First-principles data

With r2SCAN+SOC, we obtain for Mn2Pd2PtAu2 (space group C2/m) an anisotropy constant K of 1.51 MJ/m³ and a MCA energy of 0.52 meV per magnetic atom.
Calculations on Pt8Rh2Fe (space group C2/m) with r2SCAN+SOC yield an anisotropy constant K of 1.56 MJ/m³, a MCA energy of 1.6 meV per magnetic atom, a μ₀H_a of 7.4 T, a magnetic hardness parameter κ of 2.65, a theoretical limit of the magnetic energy product (BH)_max of 56 kJ/m³ and a spin magnetization of 0.53 T.
With r2SCAN+SOC, we obtain for RuFeBa2O6 (space group Fm-3m) an anisotropy constant K of -0.23 MJ/m³ and a MCA energy of -0.091 meV per magnetic atom.
With r2SCAN+SOC, we obtain for Ga3FeSc3Ge2 (space group P-62m) an anisotropy constant K of 0.17 MJ/m³ and a MCA energy of 0.16 meV per magnetic atom.
Calculations on Co5TaTi4 (space group P4/mmm) with r2SCAN+SOC yield an anisotropy constant K of -1.00 MJ/m³ and a spin magnetization of 0.47 T.
Calculations on Y3ZrFe8 (space group R3m) with r2SCAN+SOC yield an anisotropy constant K of 0.038 MJ/m³, a MCA energy of 0.0057 meV per magnetic atom, a μ₀H_a of 0.11 T, a magnetic hardness parameter κ of 0.26, a theoretical limit of the magnetic energy product (BH)_max of 65 kJ/m³ and a spin magnetization of 0.85 T.
Calculations on Ga3V2Ti3 (space group Immm) with r2SCAN+SOC yield an anisotropy constant K of 0.066 MJ/m³ and a MCA energy of 0.025 meV per magnetic atom.
With r2SCAN+SOC, we obtain for GaCo4Mn3 (space group I4/mmm) an anisotropy constant K of 0.040 MJ/m³, a MCA energy of 0.0033 meV per magnetic atom and a spin magnetization of 1.55 T.
Calculations on MgMnPt2 (space group I4/mmm) with r2SCAN+SOC yield an anisotropy constant K of 2.12 MJ/m³ and a MCA energy of 0.80 meV per magnetic atom.
Calculations on Co3InSn2 (space group P6/mmm) with r2SCAN+SOC yield an anisotropy constant K of 0.95 MJ/m³ and a MCA energy of 0.20 meV per magnetic atom.
Calculations on VBeF4 (space group Cmcm) with r2SCAN+SOC yield an anisotropy constant K of 0.046 MJ/m³ and a MCA energy of 0.020 meV per magnetic atom.
Calculations on VCoRh (space group Cm) with r2SCAN+SOC yield an anisotropy constant K of 0.024 MJ/m³, a MCA energy of 0.0028 meV per magnetic atom and a spin magnetization of 0.19 T.
Calculations on MnRaO2 (space group P3121) with r2SCAN+SOC yield an anisotropy constant K of 0.12 MJ/m³ and a MCA energy of 0.054 meV per magnetic atom.
With r2SCAN+SOC, we obtain for Zn2Co12P7 (space group P-6) an anisotropy constant K of -0.15 MJ/m³, a MCA energy of -0.070 meV per magnetic atom and a spin magnetization of 0.12 T.
With r2SCAN+SOC, we obtain for VTa2Te2Se4 (space group P3m1) an anisotropy constant K of -8.37 MJ/m³, a MCA energy of -3.8 meV per magnetic atom and a spin magnetization of 0.14 T.
With r2SCAN+SOC, we obtain for Ba2CuN2 (space group I4/mmm) an anisotropy constant K of -1.09 MJ/m³, a MCA energy of -0.73 meV per magnetic atom and a spin magnetization of 0.11 T.
With r2SCAN+SOC, we obtain for FeNi3Te4 (space group P-43m) an anisotropy constant K of 0.11 MJ/m³ and a MCA energy of 0.13 meV per magnetic atom.
With r2SCAN+SOC, we obtain for K2Mn3V2O10H2 (space group C2/m) an anisotropy constant K of 0.041 MJ/m³ and a MCA energy of 0.020 meV per magnetic atom.
With r2SCAN+SOC, we obtain for Fe9Nb2Hf (space group R-3m) an anisotropy constant K of 0.61 MJ/m³, a MCA energy of 0.068 meV per magnetic atom, a μ₀H_a of 1.1 T, a magnetic hardness parameter κ of 0.66, a theoretical limit of the magnetic energy product (BH)_max of 352 kJ/m³ and a spin magnetization of 1.33 T.
Calculations on Pd3Ni (space group P63/mmc) with r2SCAN+SOC yield an anisotropy constant K of 0.63 MJ/m³, a MCA energy of 0.22 meV per magnetic atom, a μ₀H_a of 3.8 T, a magnetic hardness parameter κ of 2.16, a theoretical limit of the magnetic energy product (BH)_max of 34 kJ/m³ and a spin magnetization of 0.41 T.
With r2SCAN+SOC, we obtain for AlCo6La12 (space group Im-3) an anisotropy constant K of 0.10 MJ/m³ and a MCA energy of 0.056 meV per magnetic atom.
With r2SCAN+SOC, we obtain for RuAlSr4O8 (space group Cmmm) an anisotropy constant K of 0.019 MJ/m³ and a MCA energy of 0.022 meV per magnetic atom.
With r2SCAN+SOC, we obtain for ScMn2Li3Se6 (space group C2/m) an anisotropy constant K of 0.16 MJ/m³, a MCA energy of 0.12 meV per magnetic atom, a μ₀H_a of 1.0 T, a magnetic hardness parameter κ of 1.13, a theoretical limit of the magnetic energy product (BH)_max of 31 kJ/m³ and a spin magnetization of 0.40 T.
With r2SCAN+SOC, we obtain for La2FeRuAs2O2 (space group P-4m2) an anisotropy constant K of -0.38 MJ/m³ and a MCA energy of -0.35 meV per magnetic atom.
Calculations on Pt7Rh3 (space group C2/m) with r2SCAN+SOC yield an anisotropy constant K of 1.09 MJ/m³, a MCA energy of 0.34 meV per magnetic atom, a μ₀H_a of 6.5 T, a magnetic hardness parameter κ of 2.80, a theoretical limit of the magnetic energy product (BH)_max of 35 kJ/m³ and a spin magnetization of 0.42 T.